At the r2SCAN level, KCu2VS4 (Ama2, No. 40) shows a mean onsite force constant of the potassium atoms of 13 N/m, a mean onsite force constant of the copper atoms of 100 N/m, a mean onsite force constant of the vanadium atoms of 383 N/m and a mean onsite force constant of the sulfur atoms of 154 N/m.
At the r2SCAN level, Li4PbO4 (Cmcm) shows a mean onsite force constant of the lithium atoms of 86 N/m, a mean onsite force constant of the lead atoms of 363 N/m and a mean onsite force constant of the oxygen atoms of 165 N/m.
At the r2SCAN level, CoMnCr4S8 (F-43m, No. 216) shows a mean onsite force constant of the cobalt atoms of 129 N/m, a mean onsite force constant of the manganese atoms of 129 N/m, a mean onsite force constant of the chromium atoms of 193 N/m and a mean onsite force constant of the sulfur atoms of 152 N/m.
At the r²SCAN+U+rVV10 level, C4H8MnN2O6 (C2/c) shows a mean onsite force constant of the nitrogen atoms of 887 N/m, a mean onsite force constant of the hydrogen atoms of 234 N/m, a mean onsite force constant of the manganese atoms of 147 N/m, a mean onsite force constant of the carbon atoms of 936 N/m and a mean onsite force constant of the oxygen atoms of 417 N/m.
At the r2SCAN level, Ba4InNbO8 (Cmmm, No. 65) shows a mean onsite force constant of the barium atoms of 102 N/m, a mean onsite force constant of the indium atoms of 273 N/m, a mean onsite force constant of the niobium atoms of 446 N/m and a mean onsite force constant of the oxygen atoms of 141 N/m.
At the r2SCAN level, hafnium dodecaboride (Fm-3m, No. 225) shows a mean onsite force constant of the hafnium atoms of 79 N/m and a mean onsite force constant of the boron atoms of 342 N/m.
According to r²SCAN+rVV10, ordered In0.25Ga0.75As (P-43m, No. 215) has a mean onsite force constant of the indium atoms of 157 N/m, a mean onsite force constant of the gallium atoms of 144 N/m and a mean onsite force constant of the arsenic atoms of 174 N/m.
According to r2SCAN, niobium dioxide (P-1, No. 2) has a mean onsite force constant of the niobium atoms of 376 N/m and a mean onsite force constant of the oxygen atoms of 200 N/m.